First-principles data

beta-trilithium tantalate, (0 1 0) facet, outermost layer Li<sub>3</sub>O<sub>3</sub>, subsurface TaO, from the bulk band edges; r2SCAN meta-GGA; surface ionization energy: 6.6 eV
CuHg<sub>2</sub>AlTe<sub>4</sub> (space group Pmn2<sub>1</sub>), (1 0 0) facet, outermost layer Hg<sub>2</sub>Te<sub>2</sub>, subsurface CuAlTe<sub>2</sub>, from the bulk band edges; r²SCAN+rVV10; surface ionization energy: 4.9 eV
PtP<sub>2</sub>O<sub>6</sub> (space group Pmna), at a temperature of 300 K; r2SCAN meta-GGA; lattice thermal conductivity (a): 15 W/(m K); lattice thermal conductivity (b): 28 W/(m K); lattice thermal conductivity (c): 15 W/(m K)
Mo<sub>3</sub>O<sub>5</sub> (space group P-1); HSE06 hybrid DFT; formation energy: -1.7 eV per atom
C<sub>6</sub>H<sub>4</sub>CuN<sub>6</sub>O<sub>4</sub> (space group C2/m); r²SCAN+rVV10; electron density of states mass: 19 m_e; effective density of conduction states at 300 K: 2e+21 per cm³; distance to the next conduction band of its spin: 0.23 eV; hole mass: 13 m_e; hole mass within layers: 9.5 m_e; hole density of states mass: 12 m_e
LiN3 (space group C2/m), P on N's site, site 2d at 0 0.5 0.5, in equilibrium with the phases into which the crystal would decompose; r²SCAN with HSE06 band edges; formation energy with Fermi level at valence band top (charge +1): 3.84 eV; formation energy with Fermi level at valence band top (charge 0): 5.06 eV; formation energy with Fermi level at valence band top (charge -1): 7.88 eV; formation energy with Fermi level at valence band top (charge -2): 12.21 eV
Zr<sub>2</sub>AuZn (space group Pmm2); M11-L; density of states within about 0.2 eV of the Fermi level: 0.958 states/eV per atom; mean Fermi velocity: 2.689 10⁵ m/s
BiSbS3 (space group Pnma); r²SCAN+rVV10; quadrupole coupling size (Sb): 237 MHz; highest NQR line (Sb): 70.9 MHz
CdI2-type hafnium(IV) sulfide, hole carriers; PBEsol on HSE06 bands + spin-orbit coupling (remark: The mobility isn't shown to be converged with the carriers' mesh of wavevectors; The power factor isn't converged with the carriers' mesh of wavevectors); drift mobility at 300 K (a): 9.5 cm²/(V s); drift mobility at 300 K (c): 41 cm²/(V s)
Ba<sub>2</sub>PCl (space group R-3m); PET-OMat-S (machine-learned potential); lowest optical phonon at the zone centre (negative if imaginary): 69.11 cm⁻¹; mean lattice thermal conductivity at 300 K: 1.332 W/(m K); lattice thermal conductivity across the c axis at 300 K: 1.724 W/(m K); lattice thermal conductivity along the c axis at 300 K: 0.546 W/(m K); mean lattice thermal conductivity at 300 K with a single isotope of each element: 1.336 W/(m K)
BiAlO<sub>3</sub> (space group R-3); r²SCAN+rVV10 shifted to the HSE06 gap; refractive index at long wavelengths: 2.02; electronic permittivity: 4.09; refractive index at 589 nm: 2.08; birefringence at long wavelengths: 0.068; birefringence at 589 nm: 0.073; Abbe number: 24
rubidium(I) oxide (space group R-3m); WC (remark: doubtful: it includes the strain energy of another functional's geometry); formation energy: -1.0 eV per atom [lab value: Rb2O (cubic, Fm-3m): formation enthalpy -337 kJ/mol (298 K)]
Fe<sub>8</sub>Co<sub>3</sub>Cu (space group P4/mmm), (1 1 3) facet; r2SCAN meta-GGA; work function: 4.8 eV
BeCdGe<sub>2</sub>P<sub>4</sub> (space group I-4), Ag substituting for Cd (Ag<sub>Cd</sub>), substitution level 1/5; DFT-LDA (remark: doubtful: it includes the strain energy of another functional's geometry); substitution energy: 0.9 eV
Ni<sub>3</sub>Ir<sub>2</sub>Zn<sub>4</sub>GeSb (space group P3m1); r2SCAN meta-GGA; volume: 14 Å³ per atom
KTlOs<sub>2</sub>O<sub>8</sub> (space group C2/m); r2SCAN meta-GGA; energy above hull: 80 meV/atom; cohesive energy: 4.64 eV/atom; density: 4.67 g/cm³; formation energy with spin-orbit coupling: -1.132 eV/atom
SrGa2S4 (space group Cccm); r2SCAN meta-GGA (remark: without LO-TO splitting); highest zone-center phonon frequency: 406 cm⁻¹
yttrium triformate (space group R3m); r2SCAN meta-GGA; nearest neighbours (H–C): 1.09 Å; nearest neighbours (C–O): 1.25 Å; nearest neighbours (Y–O): 2.36 Å
Cu2HgSnTe4 (copper mercury tin telluride) (space group I-42m), Hg antisite on the Cu site, in the growth limit that most favours this defect; r²SCAN+rVV10 with HSE06 band edges (remark: further charges may be stable); formation energy with Fermi level at valence band top (charge +1): 0.06 eV; formation energy with Fermi level at valence band top (charge 0): 0.44 eV
Mg<sub>8</sub>Pd (space group I4/mmm); r2SCAN meta-GGA; nearest neighbours (Mg–Pd): 2.82 Å; nearest neighbours (Mg–Mg): 2.99 Å
zinc orthosilicate phase II, Co substituting for Zn (Co<sub>Zn</sub>), optimal growth conditions for forming the defect; r²SCAN with HSE06 band edges; formation energy with Fermi level at valence band top (charge +2): -2.05 eV; formation energy with Fermi level at valence band top (charge +1): -1.65 eV; formation energy with Fermi level at valence band top (charge 0): 0.16 eV; formation energy with Fermi level at valence band top (charge -1): 5.79 eV
ordered Hf<sub>0.5</sub>Zr<sub>0.5</sub>TiAs (space group Cmcm); HSE06 hybrid DFT; calculated band gap: 0.0 eV
RhIn/CdS (10-10) interface; r²SCAN with HSE06 band edges (remark: this method failed its lab check); electron barrier: 0.26 eV; hole barrier: 1.90 eV
amorphous AlO (atomic ratio Al:O = 40:60), Al monovacancy (V<sub>Al</sub>), mean across sites; HSE06 hybrid DFT (remark: this method failed its lab check; a learned potential made the glass); transition level above valence band (-1/-2): 2.18 eV; transition level below conduction band (-1/-2): 3.29 eV; transition level above valence band (-2/-3): 2.31 eV; transition level below conduction band (-2/-3): 3.15 eV; transition level above valence band (-1/-3): 2.24 eV; transition level below conduction band (-1/-3): 3.22 eV